Simulation summary

1. Mn2Co2NiRhAl2 (P-4m2): r2SCAN (remark: metallic, and in good metals electrons carry most of the heat) bulk over shear modulus 1.76, longitudinal sound speed 6.49 km/s, transverse sound speed 3.69 km/s, mean sound speed 4.10 km/s, Debye temperature 531 K, minimum lattice thermal conductivity 1.5 W/(m K)
2. Y8BiSb5 (I-4): r2SCAN+rVV10 log moment slope with log volume 1.83, hydrostatic bulk modulus 67.8 GPa
3. film of tetragonal AlInAs2(100) [zincblende (110)] on cubic copper(I) bromide (110): r2SCAN+rVV10 work of separation 0.97 J/m², shortest distance across 2.28 Å, interface dipole 0.19 eV
4. brannerite-type magnesium metavanadate: r2SCAN elastic constant (C11) 117 GPa, elastic constant (C12) 86.5 GPa, elastic constant (C13) 22.8 GPa, elastic constant (C22) 210 GPa, elastic constant (C23) 76.7 GPa, elastic constant (C33) 85.6 GPa
5. film of hexagonal Mo2GaC(0001) on orthorhombic InGaN2(100) [wurtzite (11-20)]: r2SCAN+rVV10 shortest distance across 2.08 Å, interface dipole 1.01 eV
6. LiBeN (P21/c), (001) surface, 9.4 Å film: PBEsol surface ionization energy 5.11 eV
7. KYbSiS4 (P2_1): r2SCAN mean electron mass 24.00 m_e
8. BaMo(BO3)2 (P-1): r2SCAN+U gap slope with pressure -10.9 meV/GPa, calculated gap slope with log volume 0.95 eV, calculated least direct gap slope with log volume 0.98 eV, log moment slope with log volume 0.17, hydrostatic bulk modulus 87.3 GPa
9. stannite Cu2CdSnS4 (I-42m), (001) surface, ending in half a plane of Cu over 2 S, from the bulk band edges: r2SCAN surface ionization energy 4.99 eV
10. BeCr2O4 (Pnma): r2SCAN+U elastic constant (C11) 371 GPa, elastic constant (C12) 136 GPa, elastic constant (C13) 147 GPa, elastic constant (C22) 356 GPa, elastic constant (C23) 147 GPa, elastic constant (C33) 416 GPa
11. magnesium hydroxide fluoride (Pnma): r2SCAN rms displacement along one axis at 298 K (Mg) 0.079 Å, rms displacement along one axis at 298 K (O) 0.083 Å, rms displacement along one axis at 298 K (H) 0.162 Å, rms displacement along one axis at 298 K (F) 0.093 Å
12. MgCd2BeSe4 (Pm), on the lattice of MgCd2BeS4: DD-RSH-CAM calculated smallest direct gap 3.182 eV